Simulation summary

compound, symmetry, method, spectral width of the hyperbolic regime [eV], average interband dielectric loss factor ε″ over the 800–2500 nm band
YCu2Zn10, Fmmm, r²SCAN, 0.00, 49
LaRu2PN, Cmcm, r²SCAN, 0.00, 37
Nb12IrIn3, Pmmm, r²SCAN, 0.00, 60
Sr3Au4Sn2, C2/m, r²SCAN, 0.00, 28